Simulation summary

## tungsten molybdenum selenide (W2MoSe6) (space group No. 187), hydrogen interstitial (H(i)), at the chemical potential limit most favorable to the defect
r2SCAN+rVV10 with HSE06 band edges results
formation energy at the VBM for charge state +1: 0.89 eV
formation energy at the VBM for charge state 0: 2.06 eV
formation energy at the VBM for charge state -1: 3.54 eV

## ordered BaSe0.25S0.75 (space group No. 65), sulfur antisite on the selenium site (S(Se)), at the chemical potential limit most favorable to the defect
r2SCAN+rVV10 with HSE06 band edges results
remark: Its formation energy is below zero at every Fermi level, so either the crystal takes up this defect in bulk, or a competing phase that would limit it isn't listed
formation energy at the VBM for charge state +2: 0.32 eV
formation energy at the VBM for charge state +1: -0.32 eV
formation energy at the VBM for charge state 0: -0.22 eV

## CaIn2S4 (space group Cccm), interstitial In, in the growth that favours it most
r2SCAN with HSE06 band edges results
remark: further charges may be stable
formation energy at the VBM for charge state +3: -2.14 eV
formation energy at the VBM for charge state +2: -1.51 eV
formation energy at the VBM for charge state +1: -0.84 eV
formation energy at the VBM for charge state 0: 2.24 eV

## BiSb3Se6 (space group No. 11), native selenium interstitial (Se(i)), at the chemical potential limit most favorable to the defect
r2SCAN+rVV10 with HSE06 band edges results
remark: further charges may be stable
formation energy at the VBM for charge state 0: 0.80 eV
formation energy at the VBM for charge state -1: 2.26 eV
formation energy at the VBM for charge state -2: 2.62 eV

## zinc-blende indium(III) phosphide, carbon-for-phosphorus substitution (C(P)), at the chemical potential limit most favorable to the defect
r2SCAN+rVV10 with HSE06 band edges results
formation energy at the VBM for charge state 0: 3.07 eV
formation energy at the VBM for charge state -1: 3.12 eV

## scandium indium selenide (ScInSe2) (space group No. 160), zirconium-for-scandium substitution (Zr(Sc)), at the chemical potential limit most favorable to the defect
r2SCAN+rVV10 with HSE06 band edges results
formation energy at the VBM for charge state +1: 0.07 eV
formation energy at the VBM for charge state 0: 0.46 eV

## silver gold oxide (AgAuO2) (space group No. 14), cadmium-for-silver substitution (Cd(Ag)), equilibrated with the crystal's decomposition phases
r2SCAN with HSE06 band edges results
remark: further charges may be stable
formation energy at the VBM for charge state 0: 1.91 eV

## AgBiP2Se6 (space group No. 148), chlorine-for-selenium substitution (Cl(Se)), Wyckoff position 18f (0.0, 0.37, 0.63), at the chemical potential limit most favorable to the defect
r2SCAN+rVV10 with HSE06 band edges results
remark: further charges may be stable
formation energy at the VBM for charge state +1: 0.09 eV
formation energy at the VBM for charge state -1: 1.74 eV